{"formula": "Cu4Ni4Sr3", "sg": "I-43m", "xc": "DFT-r2SCAN", "distance between the nearest nickel and copper atoms [angstrom]": 2.39, "distance between the nearest strontium and copper atoms [angstrom]": 3.04}
{"formula": "Pu2InK3S6", "sg": "C2/m", "xc": "r2SCAN+rVV10", "distance between the nearest indium and sulfur atoms [angstrom]": 2.70, "distance between the nearest plutonium and sulfur atoms [angstrom]": 2.81, "distance between the nearest potassium and sulfur atoms [angstrom]": 3.15}
{"formula": "CuPt4Pd2", "sg": "C2/m", "xc": "DFT-r2SCAN", "distance between the nearest palladium and platinum atoms [angstrom]": 2.69, "distance between the nearest platinum and copper atoms [angstrom]": 2.71}
{"formula": "PtVHf2", "sg": "P4/mmm", "xc": "DFT-r2SCAN", "distance between the nearest hafnium and vanadium atoms [angstrom]": 2.86, "distance between the nearest hafnium and platinum atoms [angstrom]": 2.87}
{"formula": "HgBa2", "sg": "I4/mmm", "xc": "r2SCAN+rVV10", "distance between the nearest barium and mercury atoms [angstrom]": 3.53}
{"formula": "GdVO4", "sg": "I41/a", "xc": "DFT-r2SCAN", "distance between the nearest vanadium and oxygen atoms [angstrom]": 1.72, "distance between the nearest gadolinium and oxygen atoms [angstrom]": 2.39}
{"formula": "Ir3Rh5", "sg": "Pmm2", "xc": "DFT-r2SCAN", "nearest-neighbour spacing d(Ir–Ir) [angstrom]": 2.69, "distance between the nearest rhodium and iridium atoms [angstrom]": 2.69, "nearest-neighbour spacing d(Rh–Rh) [angstrom]": 2.69}
{"formula": "CrK3Br6", "sg": "P21/c", "xc": "r2SCAN+U+rVV10", "distance between the nearest chromium and bromine atoms [angstrom]": 2.52, "distance between the nearest potassium and bromine atoms [angstrom]": 3.13}